According to OFR2, PtFe in R-3m, no. 166 has a net magnetic moment μ of 1.60 μB/atom. In experiments on PtFe (L1_0, P4/mmm), the saturation moment per atom is 1.7 μB (approximate value, magnetometry).
According to HSE06, mobile electrons in RbTbS2 in R-3m, no. 166 has a maximum S²σ/τ at room temperature of 12 ×10¹⁰ W/(m K² s), a maximum S²σ/τ at 600 K of 33 ×10¹⁰ W/(m K² s) and a maximum S²σ/τ at 900 K of 58 ×10¹⁰ W/(m K² s).
According to r2SCAN with HSE06 band edges, the point defect Ta_Sc in cubic double perovskite Ba2ScTaO6 has a zero-phonon line for hole capture in charge state +1 of 4.44 eV.
According to r²SCAN, ScCrRh4Ga2 in P4/mmm, no. 123 has a stiffness coefficient c11 of 319 GPa, a stiffness coefficient c12 of 104 GPa, a stiffness coefficient c13 of 155 GPa, a stiffness coefficient c33 of 269 GPa, a stiffness coefficient c44 of 102 GPa and a stiffness coefficient c66 of 61.3 GPa.
According to r²SCAN, the neutral point defect V_Dy in Dy(SeO3)Cl in Pnma, no. 62 (Dy-rich chemical potentials) has an energy of formation with atoms fixed at their unrelaxed positions of 16.48 eV and a ΔM_tot (excluding 4f moments) of 1 Bohr magnetons.
According to r2SCAN + spin-orbit coupling, BaTe3O7 in P21/c has a magnitude of the valence-band spin splitting of 0.00 meV, a valence-band spin-splitting coefficient α of 0.00 eV Å, a CB spin splitting of 0.00 meV and a spin-splitting coefficient α for conduction electrons of 0.00 eV Å.
At the r²SCAN level, AgTaS3 in Cmcm shows an interband imaginary permittivity ε″ at 0.5 eV of 2.4, an interband imaginary permittivity ε″ at 0.75 eV of 1.6, an interband imaginary permittivity ε″ at 1 eV of 2.8, an interband imaginary permittivity ε″ at 1.25 eV of 2.9, an interband imaginary permittivity ε″ at 1.5 eV of 3.2 and an interband imaginary permittivity ε″ at 2 eV of 5.1.
According to PBEsol, ordered Ge0.5Si3.5C in R3m, no. 160 (at 4 GPa) has a lowest optical phonon frequency at Γ (imaginary shown as negative) of 67.68 cm⁻¹.